DFT (r2SCAN) gives Ti$_3$W (P2$_1$/m) a density of 8.09 g/cm³, an energy above competing phases of 69 meV/atom, a cohesive energy of 5.46 eV/atom and a states at Fermi level of 1.42 per eV per atom.
DFT (r2SCAN) predicts that BaYF$_5$ (C2/c) has a density of 5.09 g/cm³, an energy above competing phases of 8 meV/atom and a cohesive energy of 5.89 eV/atom.
DFT (r2SCAN) gives HfMo$_2$Mn (P4mm) a density of 10.56 g/cm³, an energy above competing phases of 133 meV/atom, a cohesive energy of 5.21 eV/atom and a states at Fermi level of 0.67 per eV per atom.
r2SCAN+U gives Y$_3$MoO$_6$ (R$\bar{3}$) a density of 5.35 g/cm³ and an energy above competing phases of -6 meV/atom.
r2SCAN+rVV10 predicts that Bi$_2$CrS$_4$ (P$\bar{1}$) has a density of 6.38 g/cm³, an energy above competing phases of 56 meV/atom, a cohesive energy of 3.62 eV/atom and a states at Fermi level of 0.14 per eV per atom.
DFT (r2SCAN) predicts that ordered ZnTe$_{0.125}$Se$_{0.875}$ (F$\bar{4}$3m) has a density of 5.33 g/cm³, an energy above competing phases of 13 meV/atom and a cohesive energy of 2.79 eV/atom.
DFT (r2SCAN) predicts that Mg$_3$Pd$_4$Au (Pmmm) has a density of 9.15 g/cm³, an energy above competing phases of 2 meV/atom, a cohesive energy of 3.76 eV/atom and a states at Fermi level of 0.21 per eV per atom.
r2SCAN+rVV10 predicts that a-Te$_{0.6}$Ge$_{0.21}$Si$_{0.19}$ (remark: a learned potential made the glass) has a density of 4.823 g/cm³, a Young's modulus of 22.183 GPa, a mean coordination of 2.790, a mean bond length of 2.598 Å and a formation energy of 0.033 eV/atom.
r2SCAN+rVV10 gives amorphous silicon oxynitride (SiO$_{1.634}$N$_{0.244}$) (remark: a learned potential made the glass) a density of 2.38 g/cm³.
DFT (r2SCAN) predicts that Mg$_2$NiAg (P4/mmm) has a density of 5.647 g/cm³, a mean distance to the nearest neighbour of 2.689 Å, a lattice constant a of 3.052 Å, a lattice constant c of 6.793 Å and a mean distance from the Ni site to its 12 nearest neighbours of 2.769 Å.
DFT (r2SCAN) gives La$_2$GeTaN$_5$ (Cmc2$_1$) a density of 8.02 g/cm³.
DFT (r2SCAN) gives ScZr5Be2B10 (Amm2) a density of 5.41 g/cm³, an energy above competing phases of 17 meV/atom, a cohesive energy of 6.57 eV/atom and a states at Fermi level of 0.19 per eV per atom.
DFT (r2SCAN) predicts that NiSnGe (F$\bar{4}$3m) has a density of 7.812 g/cm³, a mean distance to the nearest neighbour of 2.584 Å, a mean distance from Sn to its 4 nearest neighbours of 2.584 Å and a mean distance from Ge to its 4 nearest neighbours of 2.584 Å.
DFT (r2SCAN) gives Ca$_2$Pd$_2$In (C2/c) a density of 5.91 g/cm³, an energy above competing phases of -35 meV/atom, a cohesive energy of 3.72 eV/atom and a states at Fermi level of 0.28 per eV per atom.
DFT (r2SCAN) gives Ti4C (R-3m) a density of 4.48 g/cm³.
DFT (r2SCAN) gives Gd$_2$Ru$_2$O$_7$ (Fd$\bar{3}$m) a density of 7.79 g/cm³, an energy above competing phases of -16 meV/atom and a cohesive energy of 6.07 eV/atom.
r2SCAN+rVV10 gives a-Ge$_{0.34}$Te$_{0.3}$Sb$_{0.2}$S$_{0.16}$ (remark: a learned potential made the glass) a density of 5.172 g/cm³, a Young's modulus of 28.964 GPa, a mean coordination of 2.940, a mean bond length of 2.643 Å and a formation energy of -0.004 eV/atom.
DFT (r2SCAN) gives CaNi (P63/mmc) a density of 3.784 g/cm³, a mean distance to the nearest neighbour of 2.610 Å, a lattice constant a of 4.677 Å, a lattice constant c of 4.575 Å and a mean distance from the Ca site to its 6 nearest neighbours of 2.933 Å.
r2SCAN+rVV10 gives CaPd$_3$P$_{16}$F$_{48}$ (R3m) a density of 2.66 g/cm³, an energy above competing phases of 137 meV/atom and a cohesive energy of 4.11 eV/atom.
hybrid DFT (HSE06) gives Nd$_2$Pd$_2$O$_5$ (P4$_2$/m) a density of 8.00 g/cm³ and an energy above competing phases of -47 meV/atom. In experiments on Nd2Pd2O5 (P42/m), the density is 8.074 g/cm³ (X-ray density, X-ray powder diffraction).
DFT (r2SCAN) gives Sc$_8$O$_7$ (Fm$\bar{3}$m) a density of 4.43 g/cm³, an energy above competing phases of 78 meV/atom, a cohesive energy of 6.40 eV/atom and a states at Fermi level of 0.68 per eV per atom.
DFT (r2SCAN) gives RbCaDySe3 (P21/m) a density of 4.95 g/cm³.
DFT (r2SCAN) gives Ti$_3$CuAu$_2$ (Pmma) a density of 10.41 g/cm³, an energy above competing phases of 34 meV/atom, a cohesive energy of 4.47 eV/atom and a states at Fermi level of 0.64 per eV per atom.
DFT (r2SCAN) gives TiTa$_2$AgZnSn$_2$Ge (P4/m) a density of 10.24 g/cm³, an energy above competing phases of 246 meV/atom, a cohesive energy of 4.43 eV/atom and a states at Fermi level of 0.47 per eV per atom.
DFT (r2SCAN) predicts that HfSi (Cmcm) has a density of 10.18 g/cm³, an energy above competing phases of -82 meV/atom, a cohesive energy of 6.41 eV/atom and a states at Fermi level of 0.22 per eV per atom. Measurements on HfSi (FeB type, Pnma) find a density of 10.27 g/cm³.
r2SCAN+rVV10 gives amorphous aluminum silicon oxynitride (Al$_{0.5}$Si$_{0.5}$O$_{0.7}$N$_{0.7}$) (remark: a learned potential made the glass) a density of 2.98 g/cm³.
DFT (r2SCAN) predicts that LuNiRu (Imma) has a density of 11.80 g/cm³, an energy above competing phases of 5 meV/atom, a cohesive energy of 5.52 eV/atom and a states at Fermi level of 0.87 per eV per atom.
DFT (r2SCAN) predicts that PbZnO$_2$ (P6$_3$mc) has a density of 7.05 g/cm³, an energy above competing phases of 45 meV/atom and a cohesive energy of 3.89 eV/atom.
r2SCAN+rVV10 gives CuSn$_2$Bi$_3$ (P3) a density of 8.29 g/cm³ and an energy above competing phases of 35 meV/atom.
DFT (r2SCAN) predicts that V$_3$Mn$_5$Si$_{16}$ (Fmmm) has a density of 5.16 g/cm³, a cohesive energy of 4.66 eV/atom and a states at Fermi level of 0.143 per eV per atom.
a learned potential gives a-Si$_{0.48}$Y$_{0.36}$Ta$_{0.16}$O$_{1.9}$ a density of 4.283 g/cm³, a number density of 71.358 atoms/nm³ and a mean coordination of the cations of 5.183.
DFT (r2SCAN) gives LiCuIn$_2$Te$_4$ (I$\bar{4}$) a density of 5.31 g/cm³, an energy above competing phases of 6 meV/atom and a cohesive energy of 2.99 eV/atom.